Calculated properties

Formula; Space group; Theory; Result
LN-type zinc metatitanate; -; rigid-ion Morse (force field); "cell volume V (hexagonal axes) 303.5 Å³; number of formula units Z 6; volume per atom 10.12 Å³"
Ba3Sr3Pb2O2; P-4m2; SevenNet-0 (machine-learned potential); "cell volume V 315.8 Å³; number of formula units Z 1"
NiRh2YB; P4/mmm, No. 123; GAM; cell volume V (5 atoms) 70.11 Å³
coesite (silica); -; MACE-MPA-0 (machine-learned potential); "cell volume V 570.4 Å³; number of atoms in the cell 48"
ZnMgBa2N; P4/mmm, No. 123; HSE; "cell volume V 138.5 Å³; number of formula units Z 1"
Ru3Ta; I4/mmm, No. 139; GGA-PBEsol; "cell volume V (Z = 2) 114.9 Å³; volume per atom 14.36 Å³"
RuNbPb2O6; P4/mmm, No. 123; MACE-MPA-0 (machine-learned potential); cell volume V (10 atoms) 135.3 Å³
RuNbZrC; P63mc, No. 186; MACE-MPA-0 (machine-learned potential); "cell volume V 118.8 Å³; number of formula units Z 2"
Al2AsP; P-4m2, No. 115; PET-OMat-S (machine-learned potential); "cell volume V 88.61 Å³; number of formula units Z 1"
ZnCa2P2; Cmc21, No. 36; r²SCAN; cell volume V (Z = 4) 439.4 Å³
PdTl2ClBr3; Amm2, No. 38; r²SCAN; cell volume V (14 atoms) 472.8 Å³
RhTi; Cmmm, No. 65; r²SCAN; cell volume V (Z = 8) 235.8 Å³
Ge3Si3C2; P3m1, No. 156; LDA; "cell volume V 136.2 Å³; number of formula units Z 1"
Mo2Mg4O9; C2/c, No. 15; r²SCAN; "cell volume V (60 atoms) 636.6 Å³; volume per atom 10.61 Å³"
AgCsCl3; I4/mcm, No. 140; r²SCAN; "cell volume V 555.8 Å³; number of formula units Z 4"
GaNiF6; P312, No. 149; r2SCAN+U; "cell volume V (Z = 1) 85.92 Å³; volume per atom 10.74 Å³"
ZnKP; P63/mmc, No. 194; GGA-PBEsol; "cell volume V 142.4 Å³; number of formula units Z 2; volume per atom 23.73 Å³"
Zr4C3N; P4/mmm; MS0; cell volume V (8 atoms) 102.3 Å³
CoAl2O4; Fd-3m; r²SCAN; "cell volume V (Z = 8) 530.3 Å³; volume per atom 9.470 Å³"
Mn3TaTi2; P4/mmm, No. 123; GGA-PBEsol; cell volume V (Z = 1) 78.61 Å³
InRuNi2C; P4/mmm, No. 123; r²SCAN; cell volume V (5 atoms) 60.55 Å³
SrFI; P63/mmc, No. 194; revPBE; "cell volume V (6 atoms) 169.2 Å³; volume per atom 28.20 Å³"
TbHgPb; P-62m; r²SCAN; cell volume V (9 atoms) 241.1 Å³
rhombohedral antimony; -; GGA-PBE; "cell volume V (hexagonal axes, 6 atoms) 190.6 Å³; volume per atom 31.77 Å³"